First-principles data

According to r2SCAN, a (101)-oriented surface of Sc₅Si₄ (space group Pnma, no. 62) has an E_surf of 1.41 J/m2.

According to r2SCAN, a (101)-oriented surface of Mn₃Co₄Al (space group I4/mmm, no. 139) has an E_surf of 2.65 J/m2.

At the r2SCAN level, a (001)-oriented surface of tin(IV) oxide (space group Pbcn, no. 60) (top layer O, then Sn, O, O, Sn, O, O and Sn) shows an E_surf of 1.75 J/m2.

According to r2SCAN, a (001)-oriented surface of SrRh₂P₂ (space group I4/mmm, no. 139) (top layer a half layer of Sr, then P) has an E_surf of 0.77 J/m2.

According to r2SCAN+rVV10, a (100)-oriented surface of LiGeTe₂ (space group P2/m, no. 10) has an E_surf of 0.25 J/m2.

At the r2SCAN+rVV10 level, the (10-10) surface of CsMgBr3 (space group P63/mmc) shows an E_surf of 0.19 J/m2.

At the r2SCAN level, a (331)-oriented surface of D03 Fe₃Co shows an E_surf of 2.78 J/m2.

According to r2SCAN, a (101̄1)-oriented surface of KTlO₂ (space group R3̄m, no. 166) has an E_surf of 0.62 J/m2.

At the r2SCAN level, a (100)-oriented surface of Na₂BaGeO₄ (space group I4̄2m, no. 121) shows an E_surf of 0.80 J/m2.

According to r2SCAN, a (100)-oriented surface of rocksalt argentous fluoride (space group Fm3̄m, no. 225) (top layer AgF, then AgF) has an E_surf of 0.35 J/m2.

At the r2SCAN level, the (100) surface of Ba4Mg(CN2)4F2 (space group P21/c) (ending in N over C) shows an E_surf of 0.57 J/m2.

At the r2SCAN level, a (201)-oriented surface of Ba₈Hf₃Sb₄O₂₄ (space group Cmmm, no. 65) shows an E_surf of 1.21 J/m2.